{"formula": "In0.125Al0.5Ga0.375As0.25Sb0.75/In0.375Al0.5Ga0.125As0.5Sb0.5 on InAs(001)", "xc": "HSE06 + SOC", "CBO (second layer relative to the first layer) [eV]": -0.222, "VBO (first layer relative to the second layer) [eV]": 0.168, "calculated energy gap of the first layer [eV]": 1.135, "calculated energy gap of the second layer [eV]": 1.081}
{"formula": "BiSc0.75Y0.25O3/KTaO3 on NdScO3(001)", "xc": "a dielectric-dependent hybrid + SOC", "remark": "this method failed a lab check: barrier for electrons", "CBO (second layer relative to the first layer) [eV]": -0.561}
{"formula": "CdTe–Zn0.3125Hg0.6875Te heterointerface on a (001) CdTe substrate", "xc": "HSE06 + SOC", "CBO (second layer relative to the first layer) [eV]": -0.696, "VBO (first layer relative to the second layer) [eV]": -0.394, "calculated energy gap of the first layer [eV]": 1.266, "calculated energy gap of the second layer [eV]": 0.176}
{"formula": "ZnS–ZnTe0.125S0.875 heterointerface on a (001) Zn0.75Cd0.25S substrate", "xc": "HSE06 + SOC", "CBO (second layer relative to the first layer) [eV]": -0.100, "VBO (first layer relative to the second layer) [eV]": -0.506, "calculated energy gap of the first layer [eV]": 3.20, "calculated energy gap of the second layer [eV]": 2.60}
{"formula": "KNbO3–LaIn0.75Al0.25O3 heterointerface on a (001) Ba0.5Pb0.5TiO3 substrate", "xc": "a dielectric-dependent hybrid + SOC", "remark": "this method failed a lab check: barrier for electrons", "CBO (second layer relative to the first layer) [eV]": 2.631}
{"formula": "Cd0.5625Mg0.4375Se/MgSe0.5Te0.5 on GaSb(001)", "xc": "HSE06 + SOC", "CBO (second layer relative to the first layer) [eV]": 1.01, "VBO (first layer relative to the second layer) [eV]": -0.298, "calculated energy gap of the first layer [eV]": 2.17, "calculated energy gap of the second layer [eV]": 2.87}
{"formula": "GaAs0.5Sb0.5/Al0.1875Ga0.8125As0.4375Sb0.5625 on InP(001)", "xc": "HSE06 + SOC", "CBO (second layer relative to the first layer) [eV]": 0.212, "VBO (first layer relative to the second layer) [eV]": 0.00942, "calculated energy gap of the first layer [eV]": 0.741, "calculated energy gap of the second layer [eV]": 0.962}
{"formula": "AlP/In0.4375Ga0.5625P on GaAs(001)", "xc": "HSE06 + SOC", "CBO (second layer relative to the first layer) [eV]": 0.494, "VBO (first layer relative to the second layer) [eV]": -0.425, "calculated energy gap of the first layer [eV]": 1.886, "calculated energy gap of the second layer [eV]": 1.955}